Within r2SCAN+rVV10, Hg$_{2}$MnBr$_{6}$ in P$\bar{3}$1m, No. 162 is found to have a calculated density of 6.06 g/cm3, a ΔE vs. competing phases of 19 meV per atom and a cohesive energy of the solid of 2.29 eV atom⁻¹. NaMgPO4 in P21/c was studied in r2SCAN+rVV10, where its calculated density equals 2.48 g/cm3, its ΔE vs. competing phases equals 43 meV per atom and its cohesive energy of the solid equals 5.26 eV atom⁻¹. Within r2SCAN meta-GGA, ThCrH$_{8}$ in Amm2, No. 38 is found to have a calculated density of 6.50 g/cm3, a cohesive energy of the solid of 3.03 eV atom⁻¹ and a N(E$_{F}$) of 0.047 per eV per atom. Within DFT (PBE), CoAlV$_{2}$O$_{8}$ in Cm, No. 8 is found to have a calculated density of 4.00 g/cm3, a ΔE vs. competing phases of 27 meV per atom and a cohesive energy of the solid of 5.86 eV atom⁻¹.